tetragonal IrAsO4 (I41md) | DFT-PBEsol | volume of the unit cell 249.1 Å³ | number of atoms in the cell 24
orthorhombic ZrTeF2 (Pmmn) | DFT-PBEsol | cell volume 122.6 Å³ | number of formula units Z 2 | volume per atom 15.32 Å³
tetragonal TiMoCu (P4/nmm) | MACE-MPA-0 (machine-learned potential) | conventional cell volume (Z = 2) 88.94 Å³ | volume per atom 14.82 Å³
trigonal TiNb2CN2 (P3m1) | DFT-r2SCAN | unit-cell volume (Z = 1) 63.18 Å³
orthorhombic ZrNbMn (Imma) | DFT-r2SCAN | unit-cell volume 219.6 Å³ | number of atoms in the cell 12
cubic Ni3In7 (Im-3m) | DFT-r2SCAN | cell volume V 775.6 Å³ | number of formula units Z 4 | volume per atom 19.39 Å³
orthorhombic Co4AlB4 (Immm) | DFT-r2SCAN | volume of the unit cell (18 atoms) 150.7 Å³
CaSc4Zn5 (P4/mmm) | PET-OMat-S (machine-learned potential) | cell volume (10 atoms) 198.8 Å³
PdNi3 (P21/m) | DFT-PBEsol | cell volume 92.23 Å³ | number of atoms in the cell 8 | volume per atom 11.53 Å³
Cd2HgSe2Te (Cm) | r2SCAN+rVV10 | unit cell volume 365.8 Å³ | number of formula units Z 2
Y3Sb2Se (C2/m) | DFT-HSE06 | conventional cell volume (Z = 2) 332.1 Å³
OsO2 (P42/mnm) | vdW-DF3-opt2 | unit cell volume (Z = 2) 64.26 Å³ | volume per atom 10.71 Å³
tetragonal CaZnAsF (P4/nmm) | PET-OMAD-S (machine-learned potential) | unit cell volume (Z = 2) 135.2 Å³
Sc2Pd2AgAu (Amm2) | r2SCAN-L | cell volume 214.6 Å³ | number of formula units Z 2 | volume per atom 17.89 Å³
trigonal Na3ScI6 (P-31c) | r2SCAN+rVV10 | unit-cell volume 733.8 Å³ | number of atoms in the cell 20
orthorhombic lutetium orthoniobate (Pban) | DFT-PBEsol | cell volume (Z = 2) 138.2 Å³
tetragonal Ba2SrRuS6 (I4/m) | DFT-r2SCAN | unit cell volume 498.8 Å³ | number of formula units Z 2 | volume per atom 24.94 Å³
Nb3Sn (Pm-3m) | DFT-PBE | unit-cell volume 75.21 Å³ | number of atoms in the cell 4 | volume per atom 18.80 Å³
Mg3ZnS4 (P-43m) | DFT-r2SCAN | cell volume 174.4 Å³ | number of formula units Z 1
tetragonal Ca4ZnO5 (I4) | rigid-ion Morse (force field) | volume of the unit cell (20 atoms) 256.9 Å³
cubic ZrPdCuIn (P-43m) | DFT-PBEsol | unit cell volume 267.0 Å³ | number of atoms in the cell 16
tetragonal Ag5Al4 (I4/mmm) | DFT-PBEsol | unit cell volume (18 atoms) 290.5 Å³ | volume per atom 16.14 Å³
Zn2Sn2AsSb3 (C2) | DFT-HSE06 | unit cell volume 480.9 Å³ | number of atoms in the cell 16
defect chalcopyrite CdAl2Te4 (I-4) | SevenNet-l3i5 (machine-learned potential) | unit-cell volume 474.9 Å³ | number of atoms in the cell 14 | volume per atom 33.92 Å³